cobaltic chloride (P-31m) | rev-vdW-DF2 | volume of the conventional unit cell (Z = 2) 161.1 Å³
Ba5P4 (Cmce) | r2SCAN meta-GGA | volume of the unit cell 1184 Å³ | number of atoms in the cell 36